HF (Cmc21) was studied in r²SCAN+rVV10, where its net magnetic moment equals 0.00 μB per formula unit. SrF (strontium monofluoride) (Fm-3m) was studied in PBE, where its magnetic moment equals 0.00 μB per formula unit. VSnTe4 (P3m1) was studied in LDA (remark: another spin order may be lower), where its magnetic moment equals 1.49 μB/formula unit. Within AM05, MnCr2S4 (P-1) is found to have a magnetic moment of 0.00 μB/formula unit. Within r²SCAN, LaCuZnP2 (P3m1) is found to have a net moment of 0.00 μB per formula unit. Within PBE, TiIn3O6 (R3) is found to have a net moment of 0.45 μB/formula unit. Within PBE, ZnO (zinc monoxide) (Pnma) is found to have a net magnetic moment of 0.00 μB per formula unit. BaFe2As2 (barium iron arsenide) (I4/mmm) was studied in r²SCAN, where its magnetic moment equals 0.00 μB per formula unit. Within r²SCAN, CuMoO3 (P-1) is found to have a total magnetic moment per formula unit of 0.00 μB. Within r²SCAN+U+rVV10, Ag3CrCl8 (C222) is found to have a magnetic moment of 1.72 μB/formula unit. Within HSE06, LiYTeSe (C2/m) is found to have a magnetic moment per formula unit of 0.00 μB. Mo3O5 (P21/c) was studied in r²SCAN+U, where its total spin moment equals 2.0 μB per formula unit.